First-principles data

Q: What does r2SCAN give for BaAc9ON8H (P4/m, No. 83)?
A: The unit cell volume is 420.6 Å³ and the number of atoms in the cell is 20.

Q: What does HSE06 give for Zr2V2W3 (R-3m)?
A: The unit cell volume (hexagonal axes, 21 atoms) is 348.1 Å³ and the volume per atom is 16.58 Å³.

Task: estimate the PET-OMat-S (machine-learned potential) result for LaZn2P2 (I4/mmm, No. 139).
Answer: cell volume 189.0 Å³ and number of atoms in the cell 10

Q: What does r2SCAN+rVV10 give for rutile-type iron(II) fluoride?
A: The unit cell volume is 71.22 Å³, the number of formula units Z is 2 and the volume per atom is 11.87 Å³.